At the HSE06 hybrid DFT level, Br$_{\mathrm{i}}$ migration in hexagonal BN (singly negative) (remark: this method missed its lab check) shows a ΔE$_{m}$ for migration in the (0 0 1) plane of 0.20 eV. According to r2SCAN+rVV10, ordered W$_{0.25}$Mo$_{0.75}$Te$_{2}$ (space group Imm2) (+1.5% (010) biaxial strain) has a frequency of the lowest Γ-point optical mode (negative values denote imaginary frequencies) of 22.90 cm^-1. According to r2SCAN meta-GGA, Ta3NbFe2 (space group P4/mmm) has an interband ε$_{2}$ at 3 eV of 19 and an interband ε$_{2}$ at 5 eV of 14. According to r2SCAN+rVV10, kingite (Al$_{3}$(PO$_{4}$)$_{2}$F$_{3}$·7H$_{2}$O) has an O 2p PDOS per atom integrated over occupied states of 5.1, a DOS-weighted average of E − E$_{VBM}$ over occupied O 2p states of -3.33 eV, a F 2p PDOS per atom integrated over occupied states of 5.7 and a DOS-weighted average of E − E$_{VBM}$ over occupied F 2p states of -3.73 eV. At the r2SCAN+U level, the (10$\bar{1}$1) Mn$_{4}$B$_{2}$S$_{6}$O$_{25}$ surface (space group P$\bar{3}$) (outermost layer O (out of MnO$_{3}$), subsurface half a plane of O, S, MnO$_{2}$ (out of MnO$_{3}$) and O) shows a site-projected magnetic moment of the outermost Mn atoms of 4.04 Bohr magnetons. At the r2SCAN meta-GGA level, InPd$_{5}$Mn$_{2}$ (space group Pbam) shows a local magnetic moment on Mn of 4.20 Bohr magnetons and a local magnetic moment on In of -0.03 Bohr magnetons. According to r2SCAN+rVV10, HfAgBa$_{2}$Se$_{5}$ (space group Cmc2$_{1}$) has a selenium 4p band centre (filled states only, Fermi level at zero) of -2.15 eV. According to HSE06 hybrid DFT, Pt$_{2}$AcLiGe$_{2}$ (space group P$\bar{3}$m1) has a calculated energy gap of 0.00 eV. According to r2SCAN+rVV10, non-crystalline Ga–Si–Te–Se (19 at.% Ga, 11 at.% Si, 51 at.% Te and 19 at.% Se) (remark: a learned potential made the glass; this method failed its lab check; its conductivities tend to be low) has an Allen–Feldman thermal conductivity κ$_{AF}$ at 300 K of 0.120 W/(m·K) and a thermal diffusivity α at 300 K of 0.102 mm²/s. According to r2SCAN+rVV10, ScBiBa$_{2}$S$_{5}$ (space group Cmc2$_{1}$) has a crystal density of 4.79 g/cc. According to r2SCAN meta-GGA, Sn$_{4}$Ir$_{2}$Sr$_{3}$ (space group C2/m) has a partial DOS of Sr 4d states at E$_{F}$ per eV and Sr atom of 0.45, a partial DOS of Ir 5d states at E$_{F}$ per eV and Ir atom of 0.59, a partial DOS of Sn 5s states at E$_{F}$ per eV and Sn atom of 0.040 and a partial DOS of Sn 5p states at E$_{F}$ per eV and Sn atom of 0.40. According to r2SCAN+rVV10, C$_{10}$H$_{10}$F$_{4}$N$_{3}$NbO (space group Cc) has a ratio of bulk to shear moduli (K/G) of 2.29, a longitudinal elastic wave velocity (v$_{l}$) of 3.90 km/s, a speed of sound (transverse waves) of 2.05 km/s, a mean sound speed of 2.29 km/s, a Debye temperature (Θ$_{D}$) of 319 K and a lower limit of lattice thermal conductivity of 0.98 W/(m·K). At the r2SCAN meta-GGA level, the (013) surface of TaGa2 (space group Pnma) shows an electron work function of 4.52 eV. According to r2SCAN meta-GGA, GdCoAl4Si2 (space group P4/mmm) has an Al 3p PDOS per atom integrated over occupied states of 2.1, an aluminum 3p band centre (filled states only, Fermi level at zero) of -4.27 eV, a Si 3p PDOS per atom integrated over occupied states of 3.0 and a silicon 3p band centre (filled states only, Fermi level at zero) of -4.17 eV. According to r2SCAN+rVV10, La$_{3}$Ba$_{5}$S$_{8}$ (space group R$\bar{3}$m) has an ω$_{p}$ of 3.65 eV, a v$_{F}$,rms of 6.77 ×10⁵ m/s, a ρλ of 25.7 ×10⁻¹⁶ Ω m², a minimum plasma frequency of 3.63 eV, a largest principal value of ω$_{p}$ of 3.67 eV and a ρ × λ (best axis) of 25.4 ×10⁻¹⁶ Ω m². According to DFT (PBEsol), Ni$_{2}$PtPdGe$_{2}$ (space group P4mm) (superlattice period 1 + 1) has a cell volume per atom of 13.3 Å³/atom.